Computed values

According to r²SCAN, tin(II) oxide carbodiimide (Pccn) has an ε_s of 34.7.

At the r²SCAN level, Mg5Se2Te3 (I-4m2) (+1.6% uniaxial strain along [001]) shows an ε_s of 7.2.